DFT results

Sr3Pt8Sn in R3m / r²SCAN / E_hull: 55 meV atom⁻¹ / cohesive energy: 5.29 eV atom⁻¹ / electronic DOS g(E_F): 0.54 per eV per atom / bare electronic specific heat coefficient γ: 15.4 mJ/(mol K²) / ρ: 13.75 g/cc / formation energy with SOC: -0.745 eV atom⁻¹
Al3Ti in No. 69 / PBEsol+DMFT / electronic heat capacity coefficient: 4.460 mJ/(mol K²)
CaSr5 in No. 59 / r²SCAN / E_hull: 16 meV atom⁻¹ / cohesive energy: 1.83 eV atom⁻¹ / electronic DOS g(E_F): 0.87 per eV per atom / bare electronic specific heat coefficient γ: 12.30 mJ/(mol K²) / ρ: 2.43 g/cc
Al2CuNaTe4 in No. 121, element: Cu / r²SCAN+rVV10, harmonic, at constant volume / harmonic vibrational heat capacity at 298 K calculated with r2SCAN: 187.2 J/(mol K)